With r²SCAN+rVV10, we obtain for Ti2TaTc2 (I4mm) a unit-cell volume (10 atoms) of 153.9 Å³.
With DFT-PBE, we obtain for KWF7 (R3m) a unit-cell volume (hexagonal axes) of 557.5 Å³ and a number of formula units Z of 3.
With DFT-r2SCAN, we obtain for SmZr2N3 (C2/m, no. 12) a unit-cell volume of 316.6 Å³ and a number of atoms in the cell of 24.
With vdW-DF-cx, we obtain for spinel Sn3N4 (Fd-3m) a unit-cell volume of 742.6 Å³ and a number of formula units Z of 8.
Calculations on NaInS2 (R-3m, no. 166) with MACE-MPA-0 (machine-learned potential) yield a unit-cell volume (hexagonal axes, Z = 3) of 258.1 Å³ and a volume per atom of 21.51 Å³.
With DFT-r2SCAN, we obtain for Na2LiPd4In (P4/mmm, no. 123) a unit-cell volume (8 atoms) of 135.3 Å³.
With DFT-PBEsol, we obtain for ordered CoGe0.4Si0.6 (C2/m, no. 12) a unit-cell volume of 221.6 Å³ and a number of atoms in the cell of 20.
Calculations on Hf2ZrTiO8 (I-4, no. 82) with BLYP yield a unit-cell volume of 278.0 Å³, a number of formula units Z of 2 and a volume per atom of 11.59 Å³.